Computed values

Ti3Ni in Pm-3n by r2SCAN → cell volume V 119.2 Å³, number of atoms in the cell 8, volume per atom 14.89 Å³
W2PdPtNi2 in P4mm by PET-OMat-S (machine-learned potential) → unit cell volume (6 atoms) 84.16 Å³, volume per atom 14.03 Å³
GdFe3(BO3)4 in R32 by rVV10 → unit cell volume (hexagonal axes, 60 atoms) 620.4 Å³
Cs2MgHF3 in Immm by r2SCAN → unit cell volume (Z = 2) 260.7 Å³, volume per atom 18.62 Å³
HfZrNb2Si4 in Pmmm by PET-MAD-S 1.6 (machine-learned potential) → unit-cell volume 135.2 Å³, number of formula units Z 1
NaYRuH6 in F-43m by N12 → conventional cell volume (Z = 4) 329.4 Å³
SnGe in F-43m by PBEsol → volume of the conventional unit cell (8 atoms) 230.5 Å³, volume per atom 28.81 Å³
rock-salt lanthanum monosulfide by AM05 → volume of the conventional unit cell (Z = 4) 198.8 Å³